tetragonal Y₂Ge₂O₇, negative charge carriers (e⁻) by HSE06 + SOC -> Seebeck coefficient at 300 K (doping 1e+18 per cm³) -393 μV/K, Seebeck coefficient at 300 K (doping 1e+19 per cm³) -204 μV/K, Seebeck coefficient at 300 K (doping 1e+20 per cm³) -64 μV/K
Li6MoN4 (P42/nmc), electrons by r2SCAN + SOC -> Seebeck coefficient at 300 K (doping 1e+18 per cm³) -641 μV/K, Seebeck coefficient at 300 K (doping 1e+19 per cm³) -443 μV/K, Seebeck coefficient at 300 K (doping 1e+20 per cm³) -250 μV/K, Seebeck coefficient at 300 K (doping 1e+21 per cm³) -89 μV/K
trigonal Ba₁₀(PO₄)₆S (P-3), mobile holes (h⁺) by r2SCAN + SOC (remark: The holes are so heavy that they may hop rather than move in bands, which the calculation assumes) -> Seebeck coefficient at 300 K (doping 1e+18 per cm³) 722 μV/K, Seebeck coefficient at 300 K (doping 1e+19 per cm³) 523 μV/K, Seebeck coefficient at 300 K (doping 1e+20 per cm³) 325 μV/K, Seebeck coefficient at 300 K (doping 1e+21 per cm³) 119 μV/K
monoclinic calcium lanthanum aluminum oxide CaLaAl₃O₇ (P2₁), mobile holes (h⁺) by HSE06 + SOC (remark: The holes are so heavy that they may hop rather than move in bands, which the calculation assumes) -> Seebeck coefficient at 300 K (doping 1e+18 per cm³) 713 μV/K, Seebeck coefficient at 300 K (doping 1e+19 per cm³) 515 μV/K, Seebeck coefficient at 300 K (doping 1e+20 per cm³) 318 μV/K, Seebeck coefficient at 300 K (doping 1e+21 per cm³) 136 μV/K
hexagonal WMoSe₃S (P-6m2), negative charge carriers (e⁻) by r2SCAN + SOC (remark: The undoped crystal's own electrons and holes change the coefficient by 10 μV/K or more up to 10¹⁸ per cm³ at 600 K and up to 10¹⁹ at 900 K, and the second set's often at heavier doping and lower temperature too. Those values hang on the gap, and on giving electrons and holes the same relaxation time. r2SCAN usually makes a gap too narrow. HSE06 gives these bands a gap of 0.79 eV) -> Seebeck coefficient at 300 K (doping 1e+18 per cm³) -441 μV/K, Seebeck coefficient at 300 K (doping 1e+19 per cm³) -244 μV/K, Seebeck coefficient at 300 K (doping 1e+20 per cm³) -66 μV/K, Seebeck coefficient at 300 K (doping 1e+21 per cm³) -37 μV/K
filled skutterudite CeFe₄P₁₂, negative charge carriers (e⁻) by r2SCAN + SOC (remark: The undoped crystal's own electrons and holes change the coefficient by 10 μV/K or more up to 10¹⁸ per cm³ at 300 K, up to 10²⁰ at 600 K and up to 10²¹ at 900 K, and the second set's often at heavier doping and lower temperature too. Those values, of which some even have their sign reversed, hang on the gap, and on giving electrons and holes the same relaxation time. r2SCAN usually makes a gap too narrow; The electrons are so heavy that they may hop rather than move in bands, which the calculation assumes) -> Seebeck coefficient at 300 K (doping 1e+18 per cm³) -772 μV/K, Seebeck coefficient at 300 K (doping 1e+19 per cm³) -637 μV/K, Seebeck coefficient at 300 K (doping 1e+20 per cm³) -439 μV/K, Seebeck coefficient at 300 K (doping 1e+21 per cm³) -237 μV/K
monoclinic Pb₂(SeO₄)F₂ (C2/c), mobile holes (h⁺) by r2SCAN + SOC -> Seebeck coefficient at 300 K (doping 1e+18 per cm³) 598 μV/K, Seebeck coefficient at 300 K (doping 1e+19 per cm³) 400 μV/K, Seebeck coefficient at 300 K (doping 1e+20 per cm³) 202 μV/K, Seebeck coefficient at 300 K (doping 1e+21 per cm³) 41 μV/K
monoclinic indium titanium oxide In₂Ti₂O₇ (C2/m), mobile holes (h⁺) by HSE06 + SOC -> Seebeck coefficient at 300 K (doping 1e+18 per cm³) 762 μV/K, Seebeck coefficient at 300 K (doping 1e+19 per cm³) 564 μV/K, Seebeck coefficient at 300 K (doping 1e+20 per cm³) 367 μV/K, Seebeck coefficient at 300 K (doping 1e+21 per cm³) 177 μV/K
BaPb (Cmcm), electrons by r2SCAN + SOC (remark: The undoped crystal's own electrons and holes change the coefficient by 10 μV/K or more up to 10²¹ per cm³ at 300 K, up to 10²¹ at 600 K and up to 10²¹ at 900 K, and the second set's often at heavier doping and lower temperature too. Those values hang on the overlap, and on giving electrons and holes the same relaxation time. r2SCAN can close a real gap. HSE06 gives these bands no gap) -> Seebeck coefficient at 300 K (doping 1e+18 per cm³) -8 μV/K, Seebeck coefficient at 300 K (doping 1e+19 per cm³) -8 μV/K, Seebeck coefficient at 300 K (doping 1e+20 per cm³) -7 μV/K, Seebeck coefficient at 300 K (doping 1e+21 per cm³) -11 μV/K
CuGaCl4 (P-42c), electrons by r2SCAN + SOC -> Seebeck coefficient at 300 K (doping 1e+18 per cm³) -407 μV/K, Seebeck coefficient at 300 K (doping 1e+19 per cm³) -216 μV/K, Seebeck coefficient at 300 K (doping 1e+20 per cm³) -71 μV/K
monoclinic MgAl₂Te₂Se₂ (C2), mobile holes (h⁺) by r2SCAN + SOC -> Seebeck coefficient at 300 K (doping 1e+18 per cm³) 568 μV/K, Seebeck coefficient at 300 K (doping 1e+19 per cm³) 376 μV/K, Seebeck coefficient at 300 K (doping 1e+20 per cm³) 217 μV/K, Seebeck coefficient at 300 K (doping 1e+21 per cm³) 78 μV/K
Nd2Ti2O5S2 (I4/mmm), electrons by r2SCAN + SOC (remark: The undoped crystal's own electrons and holes change the coefficient by 10 μV/K or more up to 10¹⁸ per cm³ at 900 K, and the second set's often at heavier doping and lower temperature too. Those values hang on the gap, and on giving electrons and holes the same relaxation time. r2SCAN usually makes a gap too narrow. In the DFT code and without spin-orbit coupling, HSE06 gives these bands a gap of 2.02 eV) -> Seebeck coefficient at 300 K (doping 1e+18 per cm³) -567 μV/K, Seebeck coefficient at 300 K (doping 1e+19 per cm³) -369 μV/K, Seebeck coefficient at 300 K (doping 1e+20 per cm³) -177 μV/K, Seebeck coefficient at 300 K (doping 1e+21 per cm³) -33 μV/K
cubic CsPbF₃ (Pm-3m), negative charge carriers (e⁻) by HSE06 + SOC -> Seebeck coefficient at 300 K (doping 1e+18 per cm³) -371 μV/K, Seebeck coefficient at 300 K (doping 1e+19 per cm³) -184 μV/K, Seebeck coefficient at 300 K (doping 1e+20 per cm³) -56 μV/K
orthorhombic strontium lutetium oxide SrLu₂O₄ (Pnma), negative charge carriers (e⁻) by r2SCAN + SOC -> Seebeck coefficient at 300 K (doping 1e+18 per cm³) -456 μV/K, Seebeck coefficient at 300 K (doping 1e+19 per cm³) -262 μV/K, Seebeck coefficient at 300 K (doping 1e+20 per cm³) -98 μV/K, Seebeck coefficient at 300 K (doping 1e+21 per cm³) -24 μV/K
monoclinic In₃AsTeSe₂ (Cm), negative charge carriers (e⁻) by r2SCAN + SOC (remark: The undoped crystal's own electrons and holes change the coefficient by 10 μV/K or more up to 10¹⁸ per cm³ at 900 K, and the second set's often at heavier doping and lower temperature too. Those values hang on the gap, and on giving electrons and holes the same relaxation time. r2SCAN usually makes a gap too narrow. HSE06 gives these bands a gap of 1.10 eV) -> Seebeck coefficient at 300 K (doping 1e+18 per cm³) -220 μV/K, Seebeck coefficient at 300 K (doping 1e+19 per cm³) -76 μV/K, Seebeck coefficient at 300 K (doping 1e+20 per cm³) -27 μV/K
rhombohedral Tl₂Sr(SeO₄)₂ (R-3m), negative charge carriers (e⁻) by r2SCAN + SOC -> Seebeck coefficient at 300 K (doping 1e+18 per cm³) -486 μV/K, Seebeck coefficient at 300 K (doping 1e+19 per cm³) -291 μV/K, Seebeck coefficient at 300 K (doping 1e+20 per cm³) -117 μV/K, Seebeck coefficient at 300 K (doping 1e+21 per cm³) -44 μV/K